DFT results

Crystal  Space group  Method  Result
tetragonal Cu2ScO4  I4_1/a, no. 88  r²SCAN  isochoric heat capacity (50 K) 11.9 J/(mol K); isochoric heat capacity (100 K) 46.2 J/(mol K); isochoric heat capacity (200 K) 102.2 J/(mol K); isochoric heat capacity (298 K) 132.3 J/(mol K); isochoric heat capacity (600 K) 161.7 J/(mol K); isochoric heat capacity (1000 K) 170.1 J/(mol K)
orthorhombic BaAu5Ga3  Cmcm, no. 63  r²SCAN  energy above hull 25 meV/atom; cohesive energy 3.53 eV/atom; states at Fermi level 0.34 per eV per atom; unenhanced Sommerfeld coefficient 7.20 mJ/(mol K²); density 11.71 g/cm³; formation energy with spin-orbit coupling -0.463 eV/atom